At the GGA-PBE level, Ta2NbC3 (space group C2/c) shows a unit cell volume of 269.3 Å³ and a number of atoms in the cell of 24. According to r²SCAN, YRh12B6 (space group R-3m) has a unit cell volume (hexagonal axes, 57 atoms) of 710.2 Å³. According to r²SCAN, TiCuAl3 (space group P4/mmm) has a conventional cell volume (Z = 3) of 224.2 Å³. At the r²SCAN+rVV10 level, Zr2Mo3Ir (space group R-3m) shows a unit cell volume (hexagonal axes) of 317.4 Å³ and a number of atoms in the cell of 18.